## tetragonal CuAuIn2Te4 [I-4, tetragonal], 300 K
r²SCAN+rVV10 results
median free path of the heat carriers: 23 nm
thermal-conductivity-weighted median phonon group velocity: 1.4 km/s
median relaxation time τ of the heat carriers: 19 ps

## tetragonal Sr2Cu2TeSF2 [P4mm, tetragonal]
DFT (r2SCAN) results
rigidity modulus: 27.8 GPa
elastic modulus: 72.9 GPa
transverse contraction ratio: 0.31
theoretical density: 5.54 g cm⁻³
hydrostatic bulk modulus: 64.3 GPa
universal anisotropy index (5G_V/GR + KV/KR − 6): 0.59

## a-LaAlO3, point defect Ti_La
hybrid DFT (HSE06) results
remark: this method failed its lab check; a learned potential made the glass
std. dev. of the +1/0 charge transition level (above VBM, over sites): 0.10 eV
std. dev. of the 0/-1 charge transition level (above VBM, over sites): 0.10 eV

## cubic Ta2WMo [Fm-3m, cubic]
vdW-DF-cx results
D(E) averaged from about 0.2 eV below to about 0.2 eV above EF: 0.661 states/eV per atom
mean Fermi speed: 7.225 10⁵ m/s

## a-Sn11.5In11.1Zn9.9Ga7.1O60.3
r²SCAN+rVV10 results
remark: a learned potential made the glass; this method failed its lab check; its conductivities tend to be low
harmonic (Allen-Feldman) thermal conductivity at 600 K: 0.905 W/(m K)

## VFe2Ni [R-3m]
DFT (r2SCAN) results
average Bader charge of V: 0.96 e
average Bader charge of Fe: -0.22 e
average Bader charge of Ni: -0.52 e

## triclinic CrTi23O48 [P1, triclinic]
r²SCAN+U results
rigidity modulus: 67 GPa
elastic modulus: 180 GPa

## orthorhombic CdMg2STe2 [C222, orthorhombic]
hybrid DFT (HSE06) results
remark: without LO-TO splitting
highest Γ-point phonon frequency: 307 cm^-1

## monoclinic SnAsSe [C2/m, monoclinic]
r²SCAN+rVV10 results
magnetic moment per atom: 0.00 Bohr magnetons per atom

## Al2Np2O5 [P4/mmm]
DFT (r2SCAN) results
theoretical minimum direct energy gap: 1.32 eV
theoretical SOC-corrected band gap: 1.09 eV

## Al17O21N3 [P1], Al on N's site, site 1a at 0.48 0.24 0.51
DD-RSH-CAM results
remark: further charges may be stable
(−1/−2) thermodynamic transition level above the valence band edge: 6.36 eV
(−1/−2) thermodynamic transition level below the conduction band edge: 1.17 eV

## orthorhombic Y6NiRu [Pmc21, orthorhombic]
DFT (r2SCAN) results
magnetic moment per atom: 0.03 Bohr magnetons per atom